Compound & Space group & Theory & Optical reflectivity R at 450 nm [%] & Optical reflectivity R at 550 nm [%] & Optical reflectivity R at 633 nm [%] & Optical reflectivity R at 650 nm [%] \\
\hline
Ca$_2$RuPdSn$_4$ & Amm2 & r2SCAN & 48 & 47 & 46 & 47 \\
WNi$_4$Ir & F$\bar{4}$3m & r2SCAN & 65 & 68 & 68 & 68 \\
ScMgAgSn & Pmmm & r2SCAN & 50 & 50 & 51 & 51 \\
TbNiAl$_2$ & Cmcm & r2SCAN & 50 & 54 & 54 & 55 \\
La3Mg3IrAu2 & P-62m & r2SCAN & 47 & 55 & 65 & 64 \\
Li4Hg3Bi & I4/mmm & r2SCAN & 74 & 75 & 74 & 74 \\
Y$_2$AuAl$_6$Ge$_4$ & R$\bar{3}$m & r2SCAN & 47 & 48 & 49 & 47 \\
Au$_2$Zn$_2$Bi & I4/mmm & r2SCAN & 69 & 69 & 70 & 70 \\